Computed values

r2SCAN+rVV10 run on ScAsTe (Pnma) finished: volume of the conventional unit cell (12 atoms) = 266.8 Å³
r²SCAN run on HfRhPtAu (Pmmm) finished: unit cell volume = 64.71 Å³, number of atoms in the cell = 4
r²SCAN run on CeRuOs (Imma) finished: cell volume = 216.8 Å³, number of formula units Z = 4, volume per atom = 18.07 Å³
GGA-PBEsol run on MnFePtNi3 (P4mm) finished: unit cell volume = 70.97 Å³, number of formula units Z = 1
r2SCAN+U+rVV10 run on fairfieldite (Ca₂Mn(PO₄)₂·2H₂O) finished: unit cell volume (19 atoms) = 190.0 Å³
r²SCAN run on MgZrTi (Cmcm) finished: unit cell volume = 254.3 Å³, number of atoms in the cell = 12
r2SCANh run on Ca₂YNbO₆ (R3) finished: conventional cell volume (hexagonal axes) = 402.0 Å³, number of atoms in the cell = 30, volume per atom = 13.40 Å³
HSE run on Ti₅Mo (Cmmm) finished: unit-cell volume = 202.3 Å³, number of atoms in the cell = 12